Calculated properties

crystal & symmetry & system & method & remark & result \\
\hline
monoclinic C$_{3}$Cr$_{4}$Fe$_{3}$Zr$_{2}$ & C2/c, monoclinic & - & r²SCAN & - & states at the Fermi level 0.51 per eV per atom \\
cubic GeV$_{7}$ & Pm$\bar{3}$, cubic & (110) surface, terminated by half a plane of V over 2 V and VGe & r²SCAN & - & work function 3.88 eV \\
DyAl3(BO3)4 & R32 & - & r²SCAN & - & bulk over shear modulus 2.26; longitudinal sound speed 8.62 km/s; transverse sound speed 4.55 km/s; mean sound speed 5.08 km/s; Debye temperature 728 K; minimum lattice thermal conductivity 2.3 W/(m K) \\
AcCd2 & Imma & - & linear response in r2SCAN & - & electron-phonon coupling λ 0.70 \\
monoclinic RhSi & P2$_{1}$/c, monoclinic & - & r²SCAN & - & highest mode slope 3.0 cm-1/GPa; highest mode Gruneisen parameter 1.27; least Gruneisen parameter of modes from 50 cm-1 -0.3; bulk modulus 174 GPa \\
orthorhombic As$_{4}$BaNi$_{2}$ & Immm, orthorhombic & - & r²SCAN & - & states at the Fermi level per eV per atom of its element (Ba 5d) 0.11; states at the Fermi level per eV per atom of its element (Ni 3d) 0.38; states at the Fermi level per eV per atom of its element (As 4s) 0.020; states at the Fermi level per eV per atom of its element (As 4p) 0.20 \\
rhombohedral GaPdSrZn & R3m, rhombohedral & - & r²SCAN & - & field gradient Vzz (Ga) 1.35 ×10²¹ V/m²; field gradient's asymmetry (Ga) 0.00; quadrupole coupling size (Ga) 5.57 MHz; highest NQR line (Ga) 2.78 MHz \\
NaPrO2 & I41/amd & C on O's site & r2SCAN with HSE06 band edges & further charges may be stable & zero phonon line (hole capture at charge +3) 2.77 eV; relaxation energy (hole capture at charge +3) 0.84 eV; mean phonon energy (hole capture at charge +3) 62 meV; lower bound on the Huang Rhys factor (hole capture at charge +3) 13.4; classical barrier to nonradiative capture (hole capture at charge +3) 1.12 eV; emission peak if radiative (hole capture at charge +3) 1.93 eV \\
trigonal BaIrO$_{6}$Rh & P312, trigonal & - & HSE & - & lowest optical phonon at the zone centre (negative if imaginary) 80.27 cm⁻¹ \\
tetragonal AuBa$_{2}$NPt & P4/mmm, tetragonal & - & r2SCAN+rVV10 & - & plasma frequency 3.96 eV; rms Fermi velocity 6.16 ×10⁵ m/s; resistivity times mean free path 20.6 ×10⁻¹⁶ Ω m²; lowest plasma frequency 3.53 eV; highest plasma frequency 4.69 eV; resistivity times mean free path along best axis 14.6 ×10⁻¹⁶ Ω m² \\
LiOsO4 & P2/c & - & r²SCAN & - & calculated band gap 0.00 eV \\
rhombohedral As$_{6}$Ca$_{8}$Sr & R$\bar{3}$, rhombohedral & $\mathrm{V_{As}}$ defect & r2SCAN+rVV10 with HSE06 band edges & further charges may be stable & emission width at 300 K (electron capture at charge +2) 0.30 eV \\
orthorhombic H$_{4}$Mg$_{2}$Os & Cmcm, orthorhombic & - & r²SCAN & - & electron effective mass 0.84 electron masses \\
rhombohedral Cl$_{3}$W & R$\bar{3}$c, rhombohedral & - & r²SCAN & doubtful: a missing or small moment may come from starting with too little spin, or none & density of states within about 0.2 eV of the Fermi level 0.815 states/eV per atom \\
hexagonal GaNiTi & P$\bar{6}$2m, hexagonal & - & r²SCAN & - & states at the Fermi level 0.44 per eV per atom \\
NiRhIr & Imm2 & - & r²SCAN & - & field gradient Vzz (Ni) -2.79 ×10²¹ V/m²; field gradient's asymmetry (Ni) 0.57; quadrupole coupling size (Ni) 10.9 MHz; highest NQR line (Ni) 5.76 MHz; field gradient Vzz (Rh) 2.54 ×10²¹ V/m²; field gradient's asymmetry (Rh) 0.71 \\